Simulation summary

According to HSEsol, Zr₃Te₂S₂Cl₄ (P2) has a volume of the unit cell of 311.5 Å³ and a number of atoms in the cell of 11.

At the PET-OMat-S (machine-learned potential) level, HfZrV2Si4 (Pm) shows a volume of the unit cell of 122.3 Å³ and a number of atoms in the cell of 8.